First-principles data

With DFT-r2SCAN, we obtain for Zn2FeMn [I4/mmm, no. 139] a cell volume V (8 atoms) of 104.8 Å³ and a volume per atom of 13.10 Å³. With r²SCAN+U, we obtain for V2O3F [P4/m] a volume of the conventional unit cell of 306.7 Å³ and a number of formula units Z of 4. Calculations on Bi2ThO3Se2 [P4/nmm] with DFT-r2SCAN yield a unit-cell volume of 330.9 Å³ and a number of formula units Z of 2. With DFT (LDA), we obtain for MnCdS2 [P3m1, no. 156] a unit cell volume of 88.52 Å³, a number of atoms in the cell of 4 and a volume per atom of 22.13 Å³. With DFT-HSE06, we obtain for PdNb2S4 [C2/m, no. 12] a unit-cell volume (14 atoms) of 246.8 Å³. Calculations on Al3NiAu2Ti2Hf [Amm2, no. 38] with AM05 yield a volume of the conventional unit cell (Z = 2) of 289.1 Å³. Calculations on AuYGe [P6_3mc, no. 186] with HSEsol yield a volume of the conventional unit cell of 121.3 Å³ and a number of atoms in the cell of 6. With DFT-HSE06, we obtain for Pt6NiBi [P4/mmm] (remark: doubtful) a volume of the conventional unit cell (Z = 1) of 127.2 Å³. Calculations on TaHS2 [R3m, no. 160] with r²SCAN+rVV10 yield a cell volume V (hexagonal axes, 12 atoms) of 181.9 Å³. Calculations on Ga2S2Te [I4_1md, no. 109] with DFT-HSE06 yield a conventional cell volume (20 atoms) of 523.0 Å³. Calculations on Zn4HgSe3Te2 [R3m, no. 160] with DFT-PBEsol yield a volume of the unit cell (hexagonal axes) of 770.3 Å³, a number of atoms in the cell of 30 and a volume per atom of 25.68 Å³. With DFT-r2SCAN, we obtain for Ga5CuBa2 [Cmcm, no. 63] a cell volume (32 atoms) of 798.4 Å³. Calculations on BaLaPt4 [F-43m] with r²SCAN+SOC yield a volume of the conventional unit cell of 491.1 Å³ and a number of atoms in the cell of 24. With PET-OMAD-S+D3(BJ) (machine-learned potential), we obtain for La4Mg4N4SO3 [Cm, no. 8] (remark: doubtful: it relaxed to a cell whose proportions differ from the given one's by over 8%) a unit-cell volume (32 atoms) of 542.5 Å³. Calculations on NiScLiGe [F-43m, no. 216] with DFT-PBE yield a cell volume V of 222.6 Å³ and a number of formula units Z of 4. With DFT-r2SCAN, we obtain for C15 Ni2Sc a conventional cell volume of 322.0 Å³ and a number of formula units Z of 8.